Simulation summary

Within r2SCAN, Nb5Si3B in P63/mcm is found to have a D(EF) of 0.46 per eV per atom. Within r2SCAN, La₃PtAl₃Ge₂ in P6̄2m is found to have a D(EF) of 0.53 per eV per atom. CoIr₂Ga₄ in R3̄m was studied in r2SCAN, where its D(EF) equals 0.40 per eV per atom. ScNiRu in Imma was studied in r2SCAN, where its D(EF) equals 0.81 per eV per atom. Ni₃Ga₂Al₂ in R3̄m was studied in r2SCAN, where its D(EF) equals 0.39 per eV per atom. Within r2SCAN, BaAg₂In in P6₃/mmc is found to have a D(EF) of 0.56 per eV per atom. Within r2SCAN, TiV₅W₆ in Immm is found to have a D(EF) of 0.95 per eV per atom. Within r2SCAN+rVV10, Ba₂SnGeTe₅ in Cmc2₁ is found to have a D(EF) of 0.18 per eV per atom. Y₄SiPS₂ in P2/m was studied in r2SCAN, where its D(EF) equals 0.21 per eV per atom. Within r2SCAN, MoRh4Pt7 in P-1 is found to have a D(EF) of 1.28 per eV per atom. Within r2SCAN, Y5Sc5Sn6 in Amm2 is found to have a D(EF) of 0.51 per eV per atom. Within r2SCAN, Ag₃Au₂Ga in Pmm2 is found to have a D(EF) of 0.25 per eV per atom. Zr₂Fe₇ in C2/m was studied in r2SCAN, where its D(EF) equals 0.57 per eV per atom. Within r2SCAN, Pt₄GeSi in P4/mmm is found to have a D(EF) of 0.24 per eV per atom. Within r2SCAN, TbPtGe in Pnma is found to have a D(EF) of 0.41 per eV per atom. La4NiPd3 in Pmm2 was studied in r2SCAN, where its D(EF) equals 0.70 per eV per atom.